* Cu(001) on Mo2B(101) (CuAl2 structure): r2SCAN+rVV10 interfacial cleavage energy 3.76 J m-2, work of adhesion (limited to the metal's work of cohesion) 3.76 J m-2, equilibrium wetting angle θeq 30 °, equilibrium interface separation deq 1.51 Å
* Fm-3m Ca(111) on R-3c Ti2O3(0001): r2SCAN+rVV10 work of separation (WoS) 2.28 J m-2, shortest film–substrate distance 2.20 Å, contact potential difference (CPD) -0.736 eV
* CoB(110)/orthorhombic SrZrO3(010): r2SCAN+rVV10 (remark: this method failed a lab check: work of separation) work of separation (WoS) 2.28 J m-2
* LaMg(100)/AgInTe2(001): r2SCAN+rVV10 (remark: this method failed a lab check: work of separation) work of separation (WoS) 2.38 J m-2
* Pt3Si(110)/CoSn2(100): r2SCAN+rVV10 work of separation (WoS) 2.27 J m-2, shortest film–substrate distance 2.56 Å, contact potential difference (CPD) 1.12 eV
* NaI(100)/BaSiO3(001): r2SCAN+rVV10 work of separation (WoS) 0.508 J m-2, shortest film–substrate distance 2.30 Å, interface dipole barrier 1.47 eV
* P63/mcm Zr5Si3(10-10) on P4/nmm LaOCl(001): r2SCAN+rVV10 (remark: this method failed a lab check: work of separation) work of separation (WoS) 0.933 J m-2
* Ba2PCl(10-14)/Mg3NF3(100): r2SCAN+rVV10 work of separation (WoS) 0.59 J m-2, shortest film–substrate distance 2.67 Å, interface dipole barrier 0.19 eV